Simulation summary

crystal & symmetry & functional & remark & result \\
\hline
anti-CdI2-type dititanium oxide & - & r²SCAN with the coupling to phonons & - & r2SCAN Sommerfeld coefficient 2.72 mJ/(mol K²) \\
NaAg2PuCl6 & R-3 & r²SCAN+U & - & energy above the convex hull 24 meV atom⁻¹; mass per unit volume 4.34 g/cm3 \\
Ti$_{4}$GaGeN$_{2}$ & P$\bar{6}$m2 & r²SCAN & - & electron-phonon resistivity at 300 K 25.4 uOhm cm \\
BaNiN$_{3}$ & C2/m & r²SCAN + SOC & The undoped crystal's own electrons and holes change the coefficient by 10 μV/K or more up to 10¹⁹ per cm³ at 600 K and up to 10²⁰ at 900 K, and the second set's often at heavier doping and lower temperature too. Those values, of which some even have their sign reversed, hang on the gap, and on giving electrons and holes the same relaxation time. r2SCAN usually makes a gap too narrow. HSE06 gives these bands a gap of 1.66 eV; The holes are so heavy that they may hop rather than move in bands, which the calculation assumes & intrinsic electrical conductivity in the most conductive direction divided by the relaxation time at 300 K 8.6e-05 ×10¹⁸ per Ω m s; intrinsic electrical conductivity in the most conductive direction divided by the relaxation time at 600 K 0.050 ×10¹⁸ per Ω m s; intrinsic electrical conductivity in the most conductive direction divided by the relaxation time at 900 K 0.43 ×10¹⁸ per Ω m s; σ$_{2}$/τ (undoped, 300 K) 7.5e-05 ×10¹⁸ per Ω m s; σ$_{2}$/τ (undoped, 600 K) 0.044 ×10¹⁸ per Ω m s; σ$_{2}$/τ (undoped, 900 K) 0.34 ×10¹⁸ per Ω m s \\